Computed values

With DFT-r2SCAN, we obtain for Mn<sub>2</sub>TeSe<sub>2</sub> [Immm] a volume of 23.6 Å³/atom.
Calculations on a neutral W vacancy defect (VW) in WTeSe [C2/m] with r²SCAN+rVV10 yield a change of the net moment by a vacancy of 0.00 μB.
With r²SCAN+SOC, we obtain for In<sub>2</sub>SnGeBr<sub>6</sub> [P4mm] a r2SCAN gap with the coupling of 0.54 eV.
With DFT-HSE06, we obtain for MnPd<sub>2</sub>Al<sub>4</sub> [R-3m] (spins alternating (10-11) planes) a density of states within about 0.4 eV of the Fermi level of 0.276 states/eV per atom and a largest spin moment on one atom of 3.789 μB.
Calculations on CuAu<sub>2</sub>BiIn [P3m1] with DFT-HSE06 yield an energy of formation of -0.02 eV/atom.
Calculations on HfMoAl<sub>6</sub> [P4/mmm] with DFT-r2SCAN yield a unscreened plasma energy of free electrons of 2.62 eV, a least unscreened plasma energy over polarisations of 2.42 eV, a lowest plasmon of 17.57 eV, a sunlight absorbed by an opaque piece of 47 %, a daylight through a 10 nm film of 20 % and a width of hyperbolic range of 0.00 eV.
With r²SCAN with HSE06 band edges, we obtain for a Cl-on-S substitution (ClS) in Ir<sub>2</sub>S<sub>3</sub> [Pbcn] (site 8d at 0.15 0.11 0.39, in the growth that favours it most) (remark: further charges may be stable) a formation energy with Fermi level in mid gap of 1.80 eV.
With DFT-r2SCAN, we obtain for a N–O defect pair (N<sub>i</sub>–O<sub>i</sub>) in 4H-SiC (remark: N_i–O_i can rearrange into a lower defect; the host may rearrange around N_i–O_i(+1)) a metastable transition level above valence band (+1/0) of 1.34 eV.